Task: estimate the DFT (r2SCAN) result for Zr12Si8SeS3 in Pmmn.
Answer: energy of formation -1.21 eV/atom

Q: What does r2SCAN+rVV10 give for C6H11NO in C2/c?
A: The mean Bader charge (C) is 0.32 e, the mean Bader charge (H) is 0.06 e, the mean Bader charge (O) is -1.27 e and the mean Bader charge (N) is -1.34 e.